Simulation summary

PET-OMAD-S (machine-learned potential) predicts that AuCu3-type Sn3Y has a volume of the unit cell (Z = 1) of 100.3 Å³.

DFT-r2SCAN gives Mo3Se3Br (space group No. 148) a cell volume (hexagonal axes) of 955.5 Å³, a number of formula units Z of 6 and a volume per atom of 22.75 Å³.

MACE-MPA-0 (machine-learned potential) gives SrZrN2 (space group Imma) a cell volume V of 471.5 Å³ and a number of atoms in the cell of 32.

BEEF-vdW predicts that PbIr (space group No. 63) has a unit cell volume (Z = 4) of 177.4 Å³.

DFT-PBEsol gives ZnBa2O3 (space group No. 36) a unit cell volume of 425.4 Å³ and a number of formula units Z of 4.

DFT (LDA) predicts that Ru2BaSiP (space group No. 107) has a volume of the unit cell of 188.9 Å³ and a number of atoms in the cell of 10.

DFT (LDA) gives Ir3RuO8 (space group No. 12) a conventional cell volume of 248.1 Å³, a number of atoms in the cell of 24 and a volume per atom of 10.34 Å³.

DFT-r2SCAN gives Sc4Sb2BiP (space group No. 164) a cell volume V (Z = 1) of 193.5 Å³ and a volume per atom of 24.19 Å³.

DFT (LDA) predicts that IrCo (space group Pm-3m) (remark: not the ground state) has a conventional cell volume (2 atoms) of 24.00 Å³.

DFT-r2SCAN gives pyrite-type CdS2 a cell volume (12 atoms) of 255.4 Å³.

DFT-r2SCAN predicts that SnVO2 (space group C2/m) has a conventional cell volume of 217.3 Å³ and a number of formula units Z of 4.

PET-MAD-S 1.6+D3(BJ) (machine-learned potential) predicts that Sb2STe2 (space group R3m) has a volume of the conventional unit cell (hexagonal axes) of 442.8 Å³ and a number of atoms in the cell of 15.

LDA+U predicts that NiSrCl6 (space group No. 148) has a unit cell volume (hexagonal axes, Z = 3) of 517.8 Å³.

DFT-PBEsol predicts that NbScSrBaO6 (space group No. 8) has a unit cell volume (Z = 2) of 266.9 Å³.

MACE-MPA-0 (machine-learned potential) predicts that AuCu3-type Ga3Sc has a unit cell volume of 70.25 Å³ and a number of formula units Z of 1.

DFT-r2SCAN predicts that PdPt5Cu2 (space group I4/mmm) has a unit cell volume of 229.1 Å³ and a number of atoms in the cell of 16.

r2SCAN-L predicts that Al6Rh4NbTa (space group No. 139) has a volume of the conventional unit cell of 345.6 Å³ and a number of atoms in the cell of 24.

DFT-HSE06 predicts that AlAg2NaCl6 (space group No. 225) has a volume of the conventional unit cell of 955.3 Å³, a number of atoms in the cell of 40 and a volume per atom of 23.88 Å³.

PET-OMat-S (machine-learned potential) predicts that SnWO4 (space group No. 65) (remark: doubtful: it relaxed to a cell whose proportions differ from the given one's by over 8%) has a cell volume (Z = 2) of 150.0 Å³.

vdW-DF2 gives SiAsS (space group No. 2) a cell volume V of 157.2 Å³, a number of atoms in the cell of 6 and a volume per atom of 26.19 Å³.

DFT-r2SCAN gives AlHf2 (space group No. 189) a conventional cell volume (6 atoms) of 121.3 Å³.

DFT-PBEsol predicts that AlCuSe2 (space group No. 166) has a unit-cell volume (hexagonal axes, 12 atoms) of 260.4 Å³ and a volume per atom of 21.70 Å³.

DFT-r2SCAN gives V3B (space group No. 223) a conventional cell volume of 89.44 Å³ and a number of formula units Z of 2.

revPBE gives CdLi2GeS4 (space group No. 31) a volume of the conventional unit cell (16 atoms) of 362.4 Å³.

DFT (LDA) gives AlRbAsH (space group No. 186) a unit cell volume of 176.8 Å³, a number of atoms in the cell of 8 and a volume per atom of 22.10 Å³.

DFT-PBEsol predicts that Cd2Sn2S3Se (space group Cm) has a unit cell volume (16 atoms) of 358.5 Å³ and a volume per atom of 22.40 Å³.

optB88-vdW predicts that La5AgS8 (space group I-4) has a volume of the unit cell (Z = 2) of 670.4 Å³.

DFT-r2SCAN predicts that Hf2GaC (space group P63/mmc) has a unit cell volume of 129.7 Å³, a number of atoms in the cell of 8 and a volume per atom of 16.21 Å³.

DFT-r2SCAN gives AlAgHg2S4 (space group No. 121) a volume of the conventional unit cell (16 atoms) of 376.9 Å³.

DFT-r2SCAN predicts that TiLa2CaO6 (space group No. 14) has a volume of the conventional unit cell (20 atoms) of 271.6 Å³.

DFT-r2SCAN predicts that AlGa3InSb5 (space group No. 160) has a unit-cell volume (hexagonal axes, 30 atoms) of 906.6 Å³.

DFT-r2SCAN predicts that InGaAu2Ba (space group No. 22) has a volume of the unit cell (20 atoms) of 496.9 Å³.